Computed values

Within MACE-MPA-0 (machine-learned potential), BaCa2Se2S (Imm2) is found to have a cell volume (12 atoms) of 352.4 Å³.
monoclinic Lu$_{3}$YSb$_{2}$S$_{2}$ (Cm) was studied in SevenNet-0 (machine-learned potential), where its unit cell volume equals 383.2 Å³ and its number of atoms in the cell equals 16.
cubic ZrSr$_{6}$O$_{8}$ (Fm$\bar{3}$m) was studied in DFT-r2SCAN, where its unit cell volume equals 1050 Å³ and its number of atoms in the cell equals 60.
Within DFT-r2SCAN, Cu2RuO6 (P321) is found to have a unit cell volume of 264.3 Å³, a number of formula units Z of 3 and a volume per atom of 9.790 Å³.
Within DFT-PBEsol, orthorhombic NiPtSi$_{2}$ (Pmc2$_{1}$) is found to have a unit cell volume (Z = 2) of 106.6 Å³.
Within rigid-ion Morse (force field), monoclinic Sn$_{3}$SiO$_{8}$ (P2/m) is found to have a unit cell volume of 132.3 Å³, a number of formula units Z of 1 and a volume per atom of 11.02 Å³.
Within AM05, monoclinic Ta$_{2}$O$_{5}$ (ditantalum pentoxide) (C2/m) (remark: doubtful: a label or description may not fit the structure that was computed) is found to have a unit-cell volume (14 atoms) of 252.3 Å³.
Within DFT-r2SCAN, hexagonal SnMgK$_{2}$ (P6$_{3}$/mmc) is found to have a conventional cell volume (8 atoms) of 291.7 Å³ and a volume per atom of 36.46 Å³.